Computed values

| Formula | Symmetry | Theory | Result |
|---|---|---|---|
| ZrAsSe | C2/m | r2SCAN+rVV10 | cell volume V (Z = 4) 243.1 Å³; volume per atom 20.26 Å³ |
| Cu4HfO4 | Pcca | r2SCAN | cell volume V 457.6 Å³; number of formula units Z 4; volume per atom 12.71 Å³ |
| BiLiS2 | P-3m1 | r2SCAN+rVV10 | cell volume V 345.4 Å³; number of atoms in the cell 16 |
| Si3Sb4 | P63 | PBE | cell volume V (14 atoms) 459.8 Å³ |
| Cr3Ti | Immm | TM | cell volume V 98.30 Å³; number of atoms in the cell 8; volume per atom 12.29 Å³ |
| K2HOBr | P21/m | r2SCAN | cell volume V (10 atoms) 228.8 Å³ |
| Sn2CdO2Cl2 | C2/m | r2SCAN+rVV10 | cell volume V (14 atoms) 295.3 Å³; volume per atom 21.10 Å³ |
| MgSn5 | P-62m | LDA | cell volume V 148.9 Å³; number of formula units Z 1 |
| zinc-blende GeSi | F-43m | r2SCANh | cell volume V 169.5 Å³; number of formula units Z 4 |
| ZnHg2Te3 | Imm2 | r2SCAN+rVV10 | cell volume V (12 atoms) 387.8 Å³ |
| Cu3Co | P63/mmc | r2SCAN | cell volume V (8 atoms) 92.06 Å³ |
| AgHBrI | Pm | r2SCAN | cell volume V (Z = 1) 117.3 Å³; volume per atom 29.32 Å³ |
| cubic potassium antimonide | - | r2SCAN | cell volume V 604.0 Å³; number of formula units Z 4 |
| HgZn2Rb3Cs3Te3 | Imm2 | PET-OMat-S (machine-learned potential) | cell volume V 1063 Å³; number of formula units Z 2; volume per atom 44.27 Å³ |
| Cu2Pt3Ba | P6/mmm | r2SCAN | cell volume V 108.2 Å³; number of atoms in the cell 6 |
| Sn4Sr3Se7 | C2 | r2SCAN+rVV10 | cell volume V 1637 Å³; number of formula units Z 4 |